SCAN run on Sc3 Sn2 Zr3 (Fmmm) finished: cell volume V = 709.2 Å³, number of atoms in the cell = 32, volume per atom = 22.16 Å³
DFT (PBEsol) run on Bi2 Mg1 O6 (P42/mnm) finished: cell volume V = 231.1 Å³, number of atoms in the cell = 18, volume per atom = 12.84 Å³
HSE06 hybrid DFT run on Al3 Ga1 P1 Sb3 (R3m) finished: cell volume V (hexagonal axes) = 643.2 Å³, number of formula units Z = 3
HSE12 run on Ge1 Mg2 O8 Sn1 Zn2 (C2/m) finished: cell volume V (28 atoms) = 302.2 Å³